Fe$_3$InSnS$_2$ (iron indium tin sulfide) in R$\bar{3}$m, rhombohedral was studied in r2SCAN meta-GGA, where its cell volume (hexagonal axes, 21 atoms) equals 355.9 Å³ and its volume per atom equals 16.95 Å³.
intermetallic PdInSn in Ima2, orthorhombic was studied in r2SCAN meta-GGA, where its cell volume (Z = 4) equals 246.3 Å³.
Lu3CuO6 in P-1 was studied in r2SCAN+U, where its cell volume (Z = 1) equals 122.0 Å³.
intermetallic Fe$_4$Ni$_7$Zn in P$\bar{1}$, triclinic was studied in r2SCAN meta-GGA, where its cell volume equals 134.2 Å³, its number of atoms in the cell equals 12 and its volume per atom equals 11.18 Å³.
HgMg$_6$S$_6$Se in R3m, rhombohedral was studied in DFT (PBEsol), where its cell volume (hexagonal axes) equals 984.5 Å³ and its number of atoms in the cell equals 42.
AuY$_6$Te$_3$Se$_2$ in C2/m, monoclinic was studied in r2SCAN+rVV10, where its cell volume (Z = 2) equals 646.3 Å³ and its volume per atom equals 26.93 Å³.
Ag7Cr8Hf8SnS32 in Fmm2 was studied in r2SCAN meta-GGA, where its cell volume (224 atoms) equals 4630 Å³.
K$_2$MnS$_2$ (potassium manganese sulfide) in Ibam, orthorhombic was studied in r2SCAN+rVV10, where its cell volume equals 522.6 Å³ and its number of formula units Z equals 4.
TaNbN2 in Imm2 was studied in MACE-MPA-0 (machine-learned potential), where its cell volume equals 174.7 Å³ and its number of atoms in the cell equals 16.
NaYCdN$_2$ (sodium yttrium cadmium nitride) in P$\bar{4}$m2, tetragonal was studied in AM05, where its cell volume (5 atoms) equals 99.31 Å³.
In3Al4As7 in R3m was studied in PET-OMAD-S (machine-learned potential), where its cell volume (hexagonal axes) equals 1054 Å³ and its number of atoms in the cell equals 42.
Within r2SCAN+U, Ac$_2$MgFeO$_6$ (actinium magnesium iron oxide) in C2/m, monoclinic is found to have a cell volume (Z = 4) of 498.0 Å³.